Computed values

According to GGA-PBE, K2 S1 (Fm$\bar{3}$m) has a unit-cell volume of 415.7 Å³ and a number of atoms in the cell of 12.
At the r²SCAN level, Ho6 Zn23 (Fm$\bar{3}$m) shows a conventional cell volume (116 atoms) of 1952 Å³.
According to GGA-PBEsol, tetragonal TaRu has a cell volume of 30.98 Å³, a number of atoms in the cell of 2 and a volume per atom of 15.49 Å³.
According to WC, MgAgCu2 (P4/mmm) has a cell volume V (Z = 1) of 56.87 Å³.